Calculated properties

Q: What does r2SCAN+U give for MgCoSi2O6 (space group C2/c, #15)?
A: The unit-cell volume (40 atoms) is 409.2 Å³.

Task: estimate the r2SCAN result for MoMnCl5 (space group C2/c).
Answer: unit-cell volume (Z = 4) 749.2 Å³

Q: What does PET-OMAD-S (machine-learned potential) give for MgHfZrPd (space group P4mm, #99)?
A: The unit-cell volume (Z = 1) is 77.64 Å³.

Task: estimate the r2SCAN result for Ru2Al3 (space group I4/mmm, #139).
Answer: unit-cell volume 135.1 Å³ and number of atoms in the cell 10

Task: estimate the LDA result for Zn4SeS3 (space group Cm, #8).
Answer: unit-cell volume 309.1 Å³ and number of formula units Z 2

Q: What does SevenNet-0 (machine-learned potential) give for HfZrGeO6 (space group P3m1, #156)?
A: The unit-cell volume is 95.22 Å³ and the number of formula units Z is 1.

Task: estimate the r2SCAN+rVV10 result for L21 Ni2NbSn.
Answer: unit-cell volume (16 atoms) 230.2 Å³ and volume per atom 14.39 Å³

Task: estimate the r2SCAN+rVV10 result for V3O (space group C2/m, #12).
Answer: unit-cell volume (Z = 2) 87.68 Å³

Task: estimate the r2SCAN result for Cd3BeS4 (space group Pmn21).
Answer: unit-cell volume (Z = 2) 353.1 Å³

Task: estimate the r2SCAN result for B5P3AsSb (space group R3m).
Answer: unit-cell volume (hexagonal axes, 30 atoms) 399.4 Å³

Task: estimate the r2SCAN result for FrK2H3 (space group P-3m1, #164).
Answer: unit-cell volume (Z = 1) 157.4 Å³ and volume per atom 26.23 Å³

Q: What does r2SCAN+rVV10 give for InTi4Se8 (space group R-3m)?
A: The unit-cell volume (hexagonal axes, Z = 3) is 931.7 Å³ and the volume per atom is 23.89 Å³.